## Sn2Rh [I4/mcm]
r2SCAN results
lowest Γ-point phonon frequency excluding acoustic modes (imaginary reported as negative): 88.76 cm^-1

## Al5Pt4Sr2 [Fmmm]
r2SCAN results
mean Bader charge on strontium atoms: 1.42 e
mean Bader charge on platinum atoms: -2.97 e
mean Bader charge on aluminum atoms: 1.81 e

## Fm-3m TbAs(100)/R-3m Ba3As2O8(0001)
r²SCAN+rVV10 results
remark: this method failed a lab check: work of separation
work per unit area to separate the interface into two free surfaces: 0.50 J m-2

## RbC [Immm]
MACE-MPA-0 (machine-learned potential) results
volume: 29 A^3/atom